First-principles data

1. Pd4La3Ge4 (#71): r²SCAN theoretical density 8.30 g cm⁻³, formation energy with respect to competing phases 61 meV atom⁻¹, cohesive energy Ec 4.88 eV atom⁻¹, DOS at the Fermi level 0.54 per eV per atom
2. bcc V (100) deposited on orthorhombic CrB (010): r²SCAN+rVV10 ideal work of separation (W_sep) 7.41 J/m2, shortest distance across the interface 2.26 angstrom, junction contact potential -0.17 eV
3. FrBiMnCl6 (P312): r²SCAN+U+rVV10 Bi 6s orbital occupancy per atom 2.0, bismuth 6s band centre (filled states only, valence band top at zero) -8.96 eV, Bi 6p orbital occupancy per atom 1.8, Mn 3d orbital occupancy per atom 5.2, manganese 3d band centre (filled states only, valence band top at zero) -2.50 eV, Cl 3p orbital occupancy per atom 5.6
4. Mn2SrCsCl8 (#147): r²SCAN+U+rVV10 (ρλ)_max (worst transport axis) 197 ×10⁻¹⁶ Ω m², degree of spin polarization of the current 100 %